At the r2SCAN+rVV10 shifted to the HSE06 gap level, C12H15N3S (space group P-1) shows a n∞ of 1.79, a high-frequency dielectric constant of 3.20, a n at 589 nm of 1.84, an optical anisotropy Δn in the long-wavelength limit of 0.260, a Δn(589 nm) of 0.303 and an Abbe no. of 21. At the r2SCAN level, V4FeRu (space group P4/mmm) shows an interband imaginary permittivity ε″ at 0.5 eV of 62, an interband imaginary permittivity ε″ at 0.75 eV of 66, an interband imaginary permittivity ε″ at 1 eV of 53, an interband imaginary permittivity ε″ at 1.25 eV of 36, an interband imaginary permittivity ε″ at 1.5 eV of 33 and an interband imaginary permittivity ε″ at 2 eV of 34. At the PBEsol level, Co2AgAl (space group P3m1) shows a lowest optical phonon frequency at Γ (imaginary shown as negative) of 73.68 1/cm. At the PBEsol level, La substituting for Nb in D022 NbAl3 (space group I4/mmm) (1 in 9) shows a substitution energy of 2.47 eV.